Calculated properties

r2SCAN predicts that the (100) surface of Y2PdAu (space group P21/m) (ending in 2 Y over PdAu) has an E$_{surf}$ of 1.05 J/m2.